Calculated properties

Calculations on calcium metatantalate (Pmmn, no. 59) with r²SCAN yield a cell volume V (Z = 2) of 209.2 Å³ and a volume per atom of 11.62 Å³.
With GFN1-xTB (tight binding), we obtain for Ga3AlNAs3 (Amm2) a cell volume V (16 atoms) of 328.4 Å³.